With AM05, we obtain for HZnOF in #62 a cell volume (16 atoms) of 151.0 Å³.